DFT results

Calculations on Hf2GeWN6 (No. 146) with r²SCAN yield a cell volume (hexagonal axes, 30 atoms) of 345.9 Å³.

Calculations on NaAlSe2 (No. 15) with HSE06 yield a cell volume of 409.8 Å³ and a number of atoms in the cell of 16.

With r²SCAN, we obtain for SiO2 (I-42d) a cell volume of 178.0 Å³ and a number of formula units Z of 4.

With GGA-PBEsol, we obtain for Ni6PtGe4 (No. 156) a cell volume (11 atoms) of 142.0 Å³.

With r²SCAN, we obtain for K4O(NO2)2 (No. 68) a cell volume of 831.6 Å³ and a number of atoms in the cell of 44.

With revTPSS, we obtain for MgTeO4 (I-4) a cell volume (Z = 2) of 269.4 Å³ and a volume per atom of 22.45 Å³.

Calculations on Er2RhAl4Ge2 (No. 139) with r²SCAN yield a cell volume of 336.1 Å³ and a number of formula units Z of 2.

With LDA, we obtain for Sb (Pm-3m) a cell volume of 28.41 Å³ and a number of atoms in the cell of 1.

With r²SCAN, we obtain for Mg2Pt2Ga3 (No. 12) a cell volume of 238.1 Å³, a number of atoms in the cell of 14 and a volume per atom of 17.01 Å³.

With HSE06, we obtain for scandium zirconate (Sc4Zr3O12) (No. 146) a cell volume (hexagonal axes, 57 atoms) of 659.5 Å³.

With GGA-PBEsol, we obtain for AgYS2 (No. 38) a cell volume (Z = 8) of 706.9 Å³.

Calculations on indium(I) oxide (In2O) (No. 224) with MS2 yield a cell volume (6 atoms) of 125.6 Å³.

With r²SCAN, we obtain for Pt3Cu4Zn (Pmmm) a cell volume of 105.4 Å³ and a number of atoms in the cell of 8.

Calculations on Al4PSb3 (Pmm2) with PBE+D3 yield a cell volume (8 atoms) of 217.2 Å³.

With AM05, we obtain for KLaO2 (No. 166) a cell volume (hexagonal axes, 12 atoms) of 221.2 Å³.

With r²SCAN, we obtain for CaPdSb (No. 62) a cell volume (Z = 4) of 271.8 Å³.

With HISS, we obtain for Cd2SeO (No. 115) a cell volume (8 atoms) of 168.5 Å³.

With GGA-PBEsol, we obtain for Pb4SnS2Se3 (R3m) a cell volume (hexagonal axes, Z = 3) of 806.2 Å³.

Calculations on Sb2SeS2 (No. 12) with r2SCAN+rVV10 yield a cell volume of 530.6 Å³ and a number of formula units Z of 4.

Calculations on zinc-blende GaAs (F-43m) with OFR2 yield a cell volume (Z = 4) of 179.6 Å³.

Calculations on zinc-blende Sn0.5Ge0.5 with GGA-PBE yield a cell volume of 239.6 Å³ and a number of atoms in the cell of 8.

With PET-OMAD-S (machine-learned potential), we obtain for Nb2Mo2CN3 (No. 156) a cell volume (Z = 1) of 83.08 Å³ and a volume per atom of 10.38 Å³.

Calculations on TaV5C4 (No. 12) with r²SCAN yield a cell volume of 216.3 Å³, a number of atoms in the cell of 20 and a volume per atom of 10.81 Å³.

Calculations on chalcopyrite copper indium ditelluride with SCAN+rVV10 yield a cell volume (Z = 4) of 471.7 Å³ and a volume per atom of 29.48 Å³.